r²SCAN gives Na₂Pd₂N (sodium palladium nitride) (P4/mmm) a formation energy per atom of 0.01 eV per atom.